Task: estimate the r2SCAN meta-GGA result for Cu2ZrTeS2 (space group C2/m).
Answer: nearest-neighbour bond length d(Cu–S) 2.31 Å, nearest-neighbour bond length d(Zr–S) 2.42 Å and nearest-neighbour bond length d(Cu–Te) 2.56 Å

Task: estimate the r2SCAN meta-GGA result for AlAsO₄ (aluminum orthoarsenate) (space group No. 82).
Answer: nearest-neighbour bond length d(As–O) 1.67 Å and nearest-neighbour bond length d(Al–O) 1.75 Å

Task: estimate the r2SCAN meta-GGA result for Pt₂SnY₂ (space group No. 65).
Answer: nearest-neighbour bond length d(Pt–Sn) 2.73 Å and nearest-neighbour bond length d(Y–Pt) 2.91 Å

Q: What does r2SCAN meta-GGA give for NaNbO₂ (space group No. 194)?
A: The nearest-neighbour bond length d(Nb–O) is 2.15 Å and the nearest-neighbour bond length d(Na–O) is 2.32 Å.

Task: estimate the r2SCAN meta-GGA result for Ra2SrV2O8 (space group R3m).
Answer: nearest-neighbour bond length d(V–O) 1.69 Å, nearest-neighbour bond length d(Sr–O) 2.58 Å and nearest-neighbour bond length d(Ra–O) 2.68 Å

Task: estimate the r2SCAN meta-GGA result for Ti6RuAl (space group C2/m).
Answer: nearest-neighbour bond length d(Ti–Ru) 2.50 Å and nearest-neighbour bond length d(Ru–Al) 2.77 Å

Task: estimate the r2SCAN meta-GGA result for CuPtRuSi (space group No. 216).
Answer: nearest-neighbour bond length d(Pt–Cu) 2.55 Å, nearest-neighbour bond length d(Ru–Cu) 2.55 Å and nearest-neighbour bond length d(Ru–Si) 2.55 Å

Task: estimate the r²SCAN+rVV10 result for K₄La₃PaS₈ (space group No. 166).
Answer: nearest-neighbour bond length d(Pa–S) 2.80 Å, nearest-neighbour bond length d(La–S) 2.90 Å and nearest-neighbour bond length d(K–S) 3.18 Å